First-principles data

Task: estimate the optB88-vdW result for Pt₅AlGe (space group P4/mmm).
Answer: conventional cell volume (7 atoms) 113.2 Å³

Task: estimate the revPBE result for alpha-elemental iron.
Answer: cell volume V (2 atoms) 23.22 Å³ and volume per atom 11.61 Å³

Q: What does MS-PBEl give for MnCrB₄ (space group P6/mmm) (remark: doubtful)?
A: The conventional cell volume (12 atoms) is 92.98 Å³.

Task: estimate the r²SCAN result for KTiAs2 (space group P63/mmc).
Answer: conventional cell volume (Z = 2) 192.9 Å³

Q: What does r²SCAN+rVV10 give for Hf2TaSe2Te4 (space group P3m1)?
A: The unit cell volume (9 atoms) is 248.2 Å³.

Q: What does PBEsol give for YIr₃B₂ (space group P6/mmm)?
A: The unit-cell volume (6 atoms) is 79.14 Å³.

Q: What does r²SCAN+D4 give for Fe2GeO4 (space group Fd-3m)?
A: The cell volume V (Z = 8) is 585.2 Å³.

Q: What does r²SCAN+U give for Li₂Fe₂MoO₅ (space group C2/m)?
A: The unit cell volume is 386.8 Å³, the number of atoms in the cell is 40 and the volume per atom is 9.670 Å³.

Q: What does PBEsol give for lutetium scandium oxide (space group P6₃/mmc)?
A: The volume of the unit cell is 130.0 Å³, the number of atoms in the cell is 10 and the volume per atom is 13.00 Å³.

Task: estimate the r²SCAN+rVV10 result for Tl₂CdTe₄ (space group I-4).
Answer: cell volume 503.2 Å³, number of formula units Z 2 and volume per atom 35.94 Å³

Task: estimate the PET-OMAD-S (machine-learned potential) result for MgBeTe₄ (space group P2₁/c).
Answer: conventional cell volume 302.5 Å³ and number of formula units Z 2

Q: What does r²SCAN give for InGa (space group P-6m2)?
A: The volume of the conventional unit cell is 45.27 Å³ and the number of formula units Z is 1.